Computed values

When the (100) surface of TaInO4 [Cmmm, No. 65] (t_film = 13.5 Å) is calculated with GGA-PBEsol, the conduction band minimum below the vacuum level is 6.2 eV. When a Mo5Si3 contact on AlAs(110) is calculated with r2SCAN with HSE06 band edges (remark: this method failed its lab check), the n-type barrier height is 0.79 eV and the p-type barrier height is 1.20 eV. We ran r²SCAN on AlTcGe [I4mm, No. 107] and found that its bulk/shear modulus ratio is 1.26, its longitudinal sound velocity is 7.09 km s⁻¹, its shear sound velocity is 4.40 km s⁻¹, its average sound speed v_avg is 4.85 km s⁻¹, its Debye characteristic temperature is 597 K and its minimum lattice thermal conductivity is 1.5 W/mK. We ran r²SCAN on SrTlF5 [C2/c, No. 15] and found that its me* is 0.62 mₑ. When NiPd2O2(SeO4) [C2/c] is calculated with r2SCAN+U, the number of electrons in occupied 2p states per O atom is 4.8 and the occupied O 2p band center relative to the valence band maximum is -4.01 eV. We ran rVV10 on Sn2Mo2SSe7 [P3m1] (on the lattice of Ti2Mo2SSe7) (remark: without LO-TO splitting) and found that its highest-frequency Γ mode without LO–TO splitting is 390 cm⁻¹. We ran HSE on the point defect Mo_Zr in amorphous Zr0.3333O0.6667 (average over sites) (remark: this method missed its lab check; a learned potential made the glass) and found that its vertical CTL (0 → +1) vs. VBM is 1.83 eV, its unrelaxed charge transition level, energy below E_CBM, 0 → +1 in the 0 geometry is 3.38 eV, its vertical CTL (0 → -1) vs. VBM is 4.82 eV, its unrelaxed charge transition level, energy below E_CBM, 0 → -1 in the 0 geometry is 0.43 eV, its vertical CTL (-1 → 0) vs. VBM is 2.51 eV and its unrelaxed charge transition level, energy below E_CBM, -1 → 0 in the -1 geometry is 2.70 eV. We ran r2SCAN+U on TiGaSc2O6 [P-31c, No. 163] and found that its formation enthalpy is -3.3 eV/atom.